Calculations on ordered Rb3As0.5P0.5 (P-6m2) with r2SCAN+rVV10 yield a VB1–VB2 splitting of 0.01 eV.
With r2SCAN+rVV10, we obtain for Y2HgS4 (Fd-3m) a VB1–VB2 splitting of 0.00 eV.
With r²SCAN, we obtain for Sr2H4F13P (P4122) a VB1–VB2 splitting of 0.00 eV.
Calculations on MoLaO4Cl (C2/m) with r²SCAN yield a VB1–VB2 splitting of 0.18 eV.
Calculations on Ag2SnTeS2 (Imm2) with r2SCAN+rVV10 yield a VB1–VB2 splitting of 0.16 eV.
Calculations on BaLaGaSe4 (P21/m) with r2SCAN+rVV10 yield a VB1–VB2 splitting of 0.31 eV.
Calculations on Ti3Cd2O8 (C2/m) with r²SCAN yield a VB1–VB2 splitting of 0.01 eV.
With r²SCAN, we obtain for Ti2NdLiO6 (Pmc21) a VB1–VB2 splitting of 0.00 eV.